Calculated properties

PBE+D3 predicts that Ga$_2$Al$_5$P$_2$As$_5$ (R3m) has a unit cell volume (hexagonal axes) of 944.3 Å³ and a number of atoms in the cell of 42. r²SCAN predicts that ZnGa2SnN4 (I-42m) has a unit cell volume (Z = 2) of 198.0 Å³. r²SCAN predicts that LuCuSi (P$\bar{6}$m2) has a unit cell volume (Z = 1) of 51.63 Å³. r²SCAN gives MgSeO$_3$ (Pnma) a unit cell volume of 226.4 Å³, a number of atoms in the cell of 20 and a volume per atom of 11.32 Å³. PET-OMat-S+D3(BJ) (machine-learned potential) gives ScAlN$_2$ (P3m1) a unit cell volume of 147.5 Å³, a number of atoms in the cell of 12 and a volume per atom of 12.29 Å³. PET-OMat-S (machine-learned potential) predicts that Hf3Nb2Mo3N8 (Pm) has a unit cell volume (16 atoms) of 178.0 Å³ and a volume per atom of 11.13 Å³. GFN1-xTB (tight binding) predicts that Ga$_5$P$_2$As$_2$Sb (R3m) has a unit cell volume (hexagonal axes) of 728.7 Å³ and a number of atoms in the cell of 30. SevenNet-0 (machine-learned potential) predicts that YTlSSe (P6$_3$mc) has a unit cell volume of 225.0 Å³ and a number of atoms in the cell of 8. r²SCAN+rVV10 gives Nd$_3$Th (R$\bar{3}$m) a unit cell volume (hexagonal axes, 12 atoms) of 406.8 Å³. r²SCAN gives GeSc$_2$SeTe$_3$ (Imm2) a unit cell volume (14 atoms) of 393.0 Å³. SevenNet-l3i5 (machine-learned potential) gives CuAl2-type Fe$_2$B a unit cell volume (12 atoms) of 108.3 Å³ and a volume per atom of 9.026 Å³. PET-OMAD-S (machine-learned potential) gives TiAl$_4$ (R$\bar{3}$m) a unit cell volume (hexagonal axes) of 242.9 Å³, a number of formula units Z of 3 and a volume per atom of 16.19 Å³. r²SCAN+U gives LaMnAlO4 (Pca21) a unit cell volume (28 atoms) of 331.8 Å³ and a volume per atom of 11.85 Å³. r²SCAN gives SrTi(AsO$_4$)$_2$ (C2/m) a unit cell volume (Z = 2) of 332.6 Å³ and a volume per atom of 13.86 Å³. r²SCAN0 predicts that PbSc$_7$In$_7$GeF$_{48}$ (P1) has a unit cell volume of 992.6 Å³, a number of atoms in the cell of 64 and a volume per atom of 15.51 Å³. HSE06 gives Sr2Pd2Ag (C2/m) a unit cell volume (Z = 2) of 249.6 Å³. r²SCAN predicts that CaCuW$_2$O$_8$ (P$\bar{1}$) has a unit cell volume of 151.0 Å³, a number of atoms in the cell of 12 and a volume per atom of 12.58 Å³. optB86b-vdW predicts that NiNb2O6 (Pbcn) has a unit cell volume (Z = 4) of 399.6 Å³. PBEsol predicts that GaAlSb$_2$ (P3m1) has a unit cell volume (4 atoms) of 115.8 Å³ and a volume per atom of 28.94 Å³. PBE gives WN (P6$_3$/mmc) a unit cell volume (4 atoms) of 40.36 Å³. r²SCAN gives CsCdP7 (P321) a unit cell volume of 541.4 Å³, a number of atoms in the cell of 18 and a volume per atom of 30.08 Å³. LDA gives In$_2$SeCl$_4$ (I4/mmm) a unit cell volume (Z = 2) of 382.5 Å³. PBE+D3 gives In$_4$SbAs$_3$ (P$\bar{4}$3m) a unit cell volume of 246.6 Å³ and a number of formula units Z of 1. PBEsol gives MgZr$_2$RuH$_4$ (P4/mmm) a unit cell volume (8 atoms) of 85.68 Å³.